beta-gallium(II) sulfide (space group P6_3/mmc, No. 194)
functional: optB86b-vdW
unit cell volume (8 atoms): 175.0 Å³

Cu3 In1 O2 (space group Cmce, No. 64)
functional: SevenNet-0 (machine-learned potential)
conventional cell volume (Z = 4): 356.8 Å³
volume per atom: 14.87 Å³

Heusler alloy Ru2TiGe
functional: DFT-LDA
unit cell volume: 212.6 Å³
number of formula units Z: 4

Al4 In1 N8 Ti3 (space group P3m1, No. 156)
functional: r²SCAN
cell volume V (16 atoms): 188.3 Å³

LaPdPt3Al3 (space group P2/m)
functional: GGA-PBEsol
unit-cell volume: 277.7 Å³
number of atoms in the cell: 16

As2 Ga3 In3 N2 P2 (space group P1, No. 1)
functional: PET-MAD-S 1.6 (machine-learned potential)
conventional cell volume (12 atoms): 239.3 Å³

Hf1 In2 Pt12 Zr1 (space group I4/mmm, No. 139)
functional: HSE
volume of the unit cell: 514.2 Å³
number of atoms in the cell: 32
volume per atom: 16.07 Å³

H1 La1 Lu1 O4 Se1 Y1 (space group R-3m, No. 166)
functional: optB86b-vdW
unit cell volume (hexagonal axes): 831.1 Å³
number of formula units Z: 6

TiTaNb2 (space group P4mm)
functional: PET-OMat-S (machine-learned potential)
conventional cell volume: 71.90 Å³
number of atoms in the cell: 4
volume per atom: 17.98 Å³

trilayer nickelate La438
functional: MACE-MPA-0 (machine-learned potential)
conventional cell volume (30 atoms): 431.4 Å³
volume per atom: 14.38 Å³

BN (boron nitride) (space group P-6m2, No. 187)
functional: rev-vdW-DF2
unit cell volume (4 atoms): 35.35 Å³

cubic CsO4Cl
functional: PET-OMat-S+D3(BJ) (machine-learned potential)
conventional cell volume (Z = 4): 501.6 Å³

Mn3Co3Ga2 (space group R-3m)
functional: MACE-MPA-0 (machine-learned potential)
unit-cell volume (hexagonal axes, 24 atoms): 298.6 Å³

Si1 Te4 Y4 (space group I4/m, No. 87)
functional: r²SCAN
unit cell volume: 572.9 Å³
number of atoms in the cell: 18

WPd2Ag (space group P4/mmm)
functional: AM05
conventional cell volume (4 atoms): 60.64 Å³

zinc-blende SiGe (space group F-43m, No. 216)
functional: PET-OMAD-S (machine-learned potential)
unit cell volume: 169.6 Å³
number of formula units Z: 4